Calculated properties

When the calcium nickel rhodium arsenide Ca3Ni2Rh2As4 (space group P-3m1, trigonal) is calculated with r²SCAN, the electron occupation of the 3d subshell per nickel atom is 9.0, the DOS-weighted average of E − EF over occupied Ni 3d states is -1.51 eV, the electron occupation of the 4d subshell per rhodium atom is 8.4, the DOS-weighted average of E − EF over occupied Rh 4d states is -2.87 eV, the electron occupation of the 4s subshell per arsenic atom is 1.7 and the DOS-weighted average of E − EF over occupied As 4s states is -11.50 eV.

When the manganese tin selenide Mn3Sn2Se2 (space group R-3m, rhombohedral) is calculated with r²SCAN, the electron occupation of the 3d subshell per manganese atom is 5.6, the DOS-weighted average of E − EF over occupied Mn 3d states is -3.24 eV, the electron occupation of the 5s subshell per tin atom is 1.7, the DOS-weighted average of E − EF over occupied Sn 5s states is -7.33 eV, the electron occupation of the 5p subshell per tin atom is 2.8 and the DOS-weighted average of E − EF over occupied Sn 5p states is -2.95 eV.